Within TASK, ordered Sc0.5Ga0.5N in Cm (under uniaxial strain of +2% in the [010] direction, other dimensions fixed) is found to have a computed smallest direct gap of 2.891 eV. Within r2SCAN, BiZn2ScO6 in R3 is found to have an electron effective mass mn* (density of states) of 0.37 m0, an effective density of states in the conduction band at room temperature of 5.7e+18 per cm³, an E_CB2 − E_CB1 of 3.51 eV, a hole effective mass mp* of 4.3 m0, a hole DOS effective mass of 9.2 m0 and an effective valence band density of states (300 K) of 7e+20 per cm³. Within r2SCAN+rVV10 shifted to the HSE06 gap, C14H15BrO3 in P2_1 is found to have a refractive index at 589 nm at 42° to the c axis of 1.59, a refractive index nb at 589 nm of 1.76 and a refractive index at 589 nm in a direction 16° from the a axis of 1.87. Y6TeSe2S3 in C2/m was studied in r2SCAN, where its dNN(Y–S) equals 2.68 Å, its dNN(Y–Se) equals 2.95 Å and its dNN(Y–Te) equals 3.06 Å. Within r2SCAN, Ir4La9RbO24 in I4/m is found to have an average on-site IFC (Rb) of 42 N/m, an average on-site IFC (La) of 155 N/m, an average on-site IFC (Ir) of 660 N/m and an average on-site IFC (O) of 166 N/m. Within r2SCAN, crystalline WYN2 on an a-Al2O3 substrate (remark: a learned potential made the glass; this method failed its lab check) is found to have a metal gate effective work function of 3.988 eV. Within r2SCAN+rVV10, 1T-TiS2 in P-3m1 is found to have a formation energy of -1.52 eV per atom. In experiments on it, the formation enthalpy is -97.3 kcal/mol (α, 298 K). Within r2SCAN, Y2Sr2Si2O in I4/mmm is found to have an ε2 at 3 eV excluding the intraband (Drude) term of 7.7 and an ε2 at 5 eV excluding the intraband (Drude) term of 5.0. Substitutional Al on the Hf site in TiHf2S6 in C2/m was studied in HSE06, where its (-/+) charge transition level above the VBM equals 0.29 eV and its (-/+) charge transition level below the CBM equals 1.02 eV. C4H14Br2N2NiO6 in P2_1/c was studied in r2SCAN+U+rVV10 shifted to the HSE06 gap, where its refractive index nb at 589 nm equals 1.68, its refractive index at 589 nm at 32° to the c axis equals 1.69 and its refractive index at 589 nm in a direction 11° from the a axis equals 1.71. Ni4Co3 in I4/mmm was studied in r2SCAN, where its optical absorption per unit volume of a small spherical particle in water between 400 and 700 nm equals 13 μm²/μm³ and its optical absorption per unit volume of a small spherical particle in water between 700 and 1350 nm equals 3.5 μm²/μm³. Substitutional Li on the Mg site in Zn2MgS3 in Imm2 was studied in r2SCAN with HSE06 band edges (remark: further charges may be stable), where its zero-phonon transition energy for electron capture by the q = 0 defect equals 3.08 eV, its dFC (electron capture, initial charge state 0) equals 0.57 eV, its mean phonon energy ħω for electron capture at q = 0 equals 31 meV, its lower limit on the Huang–Rhys factor for electron capture by a center of charge 0 equals 18.4, its classical barrier height Eb for radiationless electron capture at defect charge 0 equals 2.77 eV and its luminescence band maximum for radiative capture of an electron by the defect with charge 0 equals 2.51 eV. InCoZr3 in C2/m was studied in r2SCAN, where its relative change in magnetic moment per unit volumetric strain, (dM/M)/(dV/V) equals 2.98 and its bulk modulus under hydrostatic loading equals 99.1 GPa. NpH3 in P-3m1 (+3.6% equibiaxial strain in (0001)) was studied in r2SCAN, where its net magnetization equals 0.00 μB per atom. Within r2SCAN, Sn2Pd7Ba3 in R-3m is found to have a mean atoms-in-molecules (AIM) charge on Ba of 1.21 e, a mean atoms-in-molecules (AIM) charge on Pd of -0.63 e and a mean atoms-in-molecules (AIM) charge on Sn of 0.38 e. Free holes in C4H6AgN3O3S in P-1 was studied in HSE06 + SOC (remark: The holes are so heavy that they may hop rather than move in bands, which the calculation assumes), where its max. power factor/τ (T = 300 K) equals 6.6 ×10¹⁰ W/(m K² s), its max. power factor/τ (T = 600 K) equals 7.3 ×10¹⁰ W/(m K² s) and its max. power factor/τ (T = 900 K) equals 6.5 ×10¹⁰ W/(m K² s).